Task: estimate the r2SCAN+rVV10 result for K₂O₂ (potassium peroxide) (P6₃/mmc).
Answer: volume of the conventional unit cell 136.3 Å³ and number of atoms in the cell 8